Calculated properties

Q: What does r2SCAN+rVV10 give for SnClF2 (#8)?
A: The magnetic moment per formula unit is 0.00 μB.

Task: estimate the PBEsol result for Ni3Zn (#139).
Answer: magnetic moment per formula unit 1.05 μB

Task: estimate the r2SCAN+rVV10 result for Sr2MgS3 (#164).
Answer: magnetic moment per formula unit 0.00 μB

Task: estimate the r2SCAN+rVV10 result for RhMo7Se16 (#1) (remark: the magnetic order is undecided).
Answer: magnetic moment per formula unit 1.00 μB

Q: What does HSE06+D3 give for PbGe3O6 (P-3)?
A: The magnetic moment per formula unit is 0.00 μB.

Q: What does r2SCAN give for Nb6GaCo (#200) (remark: other calculations of this phase find no net moment)?
A: The magnetic moment per formula unit is 1.33 μB.

Q: What does PBE give for LiCaCu2As2 (P63/mmc)?
A: The magnetic moment per formula unit is 0.00 μB.

Task: estimate the r2SCAN+U result for Fe11O16 (Imma).
Answer: magnetic moment per formula unit 0.00 μB

Q: What does PBE give for tetrataenite (NiFe)?
A: The magnetic moment per formula unit is 3.15 μB.

Q: What does r2SCAN give for EuTl2Sn (#63)?
A: The magnetic moment per formula unit is 0.00 μB.

Q: What does PBEsol give for neptunium monophosphide (#194) (remark: another spin order may be lower)?
A: The magnetic moment per formula unit is 3.67 μB.

Task: estimate the r2SCAN+rVV10 result for MnSnS3 (#62).
Answer: magnetic moment per formula unit 3.01 μB